Simulation summary

thortveitite-type Sc2Ge2O7 [C2/m] by SevenNet-0 (machine-learned potential) -> volume of the conventional unit cell 283.3 Å³, number of formula units Z 2
In3GaSe4 [I-42m] by r2SCAN meta-GGA -> volume of the conventional unit cell 435.9 Å³, number of formula units Z 2, volume per atom 27.24 Å³
KMnF6 [R-3, No. 148] by r2SCAN meta-GGA -> cell volume V (hexagonal axes) 325.2 Å³, number of atoms in the cell 24, volume per atom 13.55 Å³
Zn3MnO4 [P3m1, No. 156] by HSE06+D3 -> cell volume V (Z = 1) 95.60 Å³, volume per atom 11.95 Å³
K4TlInCl6 [C2/m] by DFT (PBEsol) -> cell volume 737.9 Å³, number of formula units Z 2
Ta4SiC2P [P-6m2, No. 187] by r2SCAN meta-GGA -> unit cell volume (8 atoms) 108.9 Å³
ScBiO4 [Cmmm, No. 65] by PET-OMAD-S (machine-learned potential) -> unit-cell volume (Z = 2) 154.4 Å³
Sb4N5 [I4/m, No. 87] by DFT (PBE) -> unit-cell volume 276.4 Å³, number of atoms in the cell 18
ScGaO3 [R3c] by DFT-LDA -> volume of the unit cell (hexagonal axes, 30 atoms) 310.7 Å³, volume per atom 10.36 Å³
Ni2GeSi [P21, No. 4] by DFT (PBE) -> conventional cell volume 99.55 Å³, number of formula units Z 2
Be2Zn2Se3S [Cm, No. 8] by DFT (PBEsol) -> volume of the unit cell 299.0 Å³, number of formula units Z 2
SnSiGeO6 [P2, No. 3] by MACE-MPA-0 (machine-learned potential) -> unit cell volume 158.4 Å³, number of formula units Z 1
PbTiO3 [Imma, No. 74] by SevenNet-0 (machine-learned potential) -> cell volume V 276.3 Å³, number of atoms in the cell 20, volume per atom 13.81 Å³
NbPt [Pm-3m] by r²SCAN-L -> conventional cell volume 34.23 Å³, number of atoms in the cell 2
TiMoCS [P-6m2, No. 187] by MACE-MPA-0 (machine-learned potential) -> volume of the unit cell (8 atoms) 100.1 Å³
TiTa2Nb2N5 [C2/m, No. 12] by SevenNet-0 (machine-learned potential) -> unit-cell volume 216.4 Å³, number of atoms in the cell 20